First-principles data

DFT-HSE06 run on rhombohedral PrGaO3 (R-3c, No. 167) finished: conventional cell volume (hexagonal axes, Z = 6) = 347.7 Å³
DFT-PBEsol run on Nb2AlC MAX phase (P6_3/mmc, No. 194) finished: conventional cell volume = 114.4 Å³, number of formula units Z = 2
DFT (LDA) run on orthorhombic Ta2AsP (Imm2, No. 44) finished: conventional cell volume = 127.4 Å³, number of atoms in the cell = 8
DFT-r2SCAN run on cubic Sc3Ni6Ge2 (Im-3m, No. 229) finished: conventional cell volume = 615.6 Å³, number of atoms in the cell = 44, volume per atom = 13.99 Å³